Simulation summary

palladium oxide PdO₂ (space group P3̄m1), carriers: holes / PBEsol, with HSE06's band energies / hole mobility from full matrix elements, along the best axis: 45 cm²/(V s) / hole mobility in the basal plane, where the crystal is tetragonal, trigonal or hexagonal: 45 cm²/(V s) / hole mobility along c, where the crystal is tetragonal, trigonal or hexagonal: 17 cm²/(V s) / weighted hole mobility: 1100 cm²/(V s) / momentum relaxation time of holes: 48 fs / size of the Seebeck coefficient with 10¹⁸ holes per cm³, by that model: 700 μV/K
cubic BAs (space group F-43m), carriers: holes / PBEsol, with HSE06's band energies / hole mobility from full matrix elements, along the best axis: 2400 cm²/(V s) / weighted hole mobility, the mobility times the density-of-states mass to the power 3/2: 990 cm²/(V s) / momentum relaxation time of holes: 470 fs / size of the Seebeck coefficient with 10¹⁸ holes per cm³, by that model: 360 μV/K / acoustic phonons' share of the holes' resistance, to the nearest 5%: 55 % / holes' density-of-states mass on HSE06's bands: 0.55 mₑ